compound & symmetry & method & remark & result \\
\hline
Fe$_2$Li$_4$Cs$_2$O$_5$ & P2$_1$/c & r2SCAN meta-GGA & - & total spin moment per formula unit 0.00 μB \\
Ir$_2$Rb$_3$H$_9$ & P6$_3$/mmc & r2SCAN meta-GGA & - & magnetic moment 0.00 μB per formula unit \\
CuTl$_2$LiS$_2$ & P-4m2 & r2SCAN meta-GGA & - & magnetic moment 0.00 μB per formula unit \\
CdTa$_{36}$Si$_{17}$C$_{18}$ & P-6m2 & r2SCAN meta-GGA & - & magnetic moment 0.00 μB per formula unit \\
V$_3$Mg$_2$Ca$_3$O$_{12}$ & I4$_1$/acd & r2SCAN+U & - & net magnetic moment 1.0 μB per formula unit \\
AlCoRhRu & P3m1 & HISS & another spin order may be lower & net moment 3.40 μB/formula unit \\
Mo$_8$Ni$_7$LiO$_{32}$ & C2 & r2SCAN meta-GGA & the magnetic order is undecided & net moment per formula unit 1.00 μB \\
Sr3Ga(BO3)3 & R-3 & r2SCAN meta-GGA & - & total spin moment 0.00 μB per formula unit \\
CoAgP & P4/nmm & HSE06 hybrid DFT & another spin order may be lower & magnetic moment 0.72 μB/formula unit \\
RuMn$_7$ & I4/mmm & MS-B86bl & another spin order may be lower & total magnetic moment per formula unit 1.68 μB \\
Al$_2$Mn$_2$CaO$_7$ & C2/c & r2SCAN meta-GGA & another spin order may be lower & magnetic moment 7.99 μB/formula unit \\
ZnMoN2 & P63/mmc & r2SCAN meta-GGA & - & total magnetic moment 0.00 μB/formula unit \\